Computed values

We ran DFT-r2SCAN on orthorhombic LaAu [Cmcm] and found that its real part of the dielectric function at 633 nm is -9.6 and its absorptive part ε2 of the complex permittivity for 633 nm light is 13. We ran DFT-r2SCAN on Ta3VFe2 [P4/mmm] and found that its real part of the dielectric function at 633 nm is 2.4 and its absorptive part ε2 of the complex permittivity for 633 nm light is 32. When hexagonal V2MoB6 [P6/mmm] is calculated with DFT-r2SCAN, the real part of the dielectric function at 633 nm is -13 and the absorptive part ε2 of the complex permittivity for 633 nm light is 15. We ran DFT-r2SCAN on orthorhombic ZrCu7In5 [Imm2] and found that its real part of the dielectric function at 633 nm is -3.3 and its absorptive part ε2 of the complex permittivity for 633 nm light is 19. We ran DFT-r2SCAN on NiPt3Ag2 [P-3m1] and found that its real part of the dielectric function at 633 nm is -11 and its absorptive part ε2 of the complex permittivity for 633 nm light is 15. We ran DFT-r2SCAN on tetragonal Ca5Ni2As [I4/mcm] and found that its real part of the dielectric function at 633 nm is 3.2 and its absorptive part ε2 of the complex permittivity for 633 nm light is 11. When hexagonal LaNi2Cu3 [P6/mmm] is calculated with DFT-r2SCAN, the real part of the dielectric function at 633 nm is -7.0 and the absorptive part ε2 of the complex permittivity for 633 nm light is 19. We ran DFT-r2SCAN on WMn4Ru [F-43m] and found that its real part of the dielectric function at 633 nm is 1.9 and its absorptive part ε2 of the complex permittivity for 633 nm light is 38. We ran DFT-r2SCAN on Sr2Au3Ge [Pmm2] and found that its real part of the dielectric function at 633 nm is -2.6 and its absorptive part ε2 of the complex permittivity for 633 nm light is 12. We ran DFT-r2SCAN on monoclinic Sr3Ge3Si [C2/m] and found that its real part of the dielectric function at 633 nm is 8.2 and its absorptive part ε2 of the complex permittivity for 633 nm light is 13. We ran DFT-r2SCAN on RhPtZn4 [C2/m] and found that its real part of the dielectric function at 633 nm is -4.3 and its absorptive part ε2 of the complex permittivity for 633 nm light is 14. We ran DFT-r2SCAN on tetragonal YSc2Mg5 [I4/mmm] and found that its real part of the dielectric function at 633 nm is -3.0 and its absorptive part ε2 of the complex permittivity for 633 nm light is 18. We ran DFT-r2SCAN on YPd6Au2 [P42/mnm] and found that its real part of the dielectric function at 633 nm is -2.1 and its absorptive part ε2 of the complex permittivity for 633 nm light is 18. When tetragonal V2Ni9Ga [P4/mmm] is calculated with DFT-r2SCAN, the real part of the dielectric function at 633 nm is -12 and the absorptive part ε2 of the complex permittivity for 633 nm light is 42. We ran DFT-r2SCAN on tetragonal Sc2MgGeC [P4/mmm] and found that its real part of the dielectric function at 633 nm is 13 and its absorptive part ε2 of the complex permittivity for 633 nm light is 17. When USbTe [P4/nmm] is calculated with r2SCAN+rVV10, the real part of the dielectric function at 633 nm is 5.7 and the absorptive part ε2 of the complex permittivity for 633 nm light is 5.5. We ran DFT-r2SCAN on tetragonal YCu2Si2 [P4/nmm] and found that its real part of the dielectric function at 633 nm is 2.5 and its absorptive part ε2 of the complex permittivity for 633 nm light is 18. We ran DFT-r2SCAN on cubic TmHg [Pm-3m] and found that its real part of the dielectric function at 633 nm is 1.2 and its absorptive part ε2 of the complex permittivity for 633 nm light is 17. When tetragonal Hf3Sn [I4/mmm] is calculated with DFT-r2SCAN, the real part of the dielectric function at 633 nm is 2.0 and the absorptive part ε2 of the complex permittivity for 633 nm light is 18. We ran DFT-r2SCAN on trigonal YZr3Al8 [P3m1] and found that its real part of the dielectric function at 633 nm is 5.0 and its absorptive part ε2 of the complex permittivity for 633 nm light is 26. We ran DFT-r2SCAN on monoclinic Ca2Au2Sn3 [C2/m] and found that its real part of the dielectric function at 633 nm is -8.1 and its absorptive part ε2 of the complex permittivity for 633 nm light is 17. We ran DFT-r2SCAN on hexagonal Hf4ZnC2Bi [P-6m2] and found that its real part of the dielectric function at 633 nm is -6.9 and its absorptive part ε2 of the complex permittivity for 633 nm light is 16. When YMgIn [P63/mmc] is calculated with DFT-r2SCAN, the real part of the dielectric function at 633 nm is 3.6 and the absorptive part ε2 of the complex permittivity for 633 nm light is 29. We ran DFT-r2SCAN on orthorhombic DyCoC2 [Amm2] and found that its real part of the dielectric function at 633 nm is 5.0 and its absorptive part ε2 of the complex permittivity for 633 nm light is 12.